DFT results

compound; space group; method; VRH shear modulus G [GPa]; Hill Young's modulus E_H [GPa]; elastic stiffness c11 [GPa]; elastic stiffness c12 [GPa]; elastic stiffness c13 [GPa]; elastic stiffness c33 [GPa]
CdHg3Zn2S6; P3m1; PET-MAD-S 1.6 (machine-learned potential); 17.98; 49.11; 81.14; 49.39; 45.06; 109.5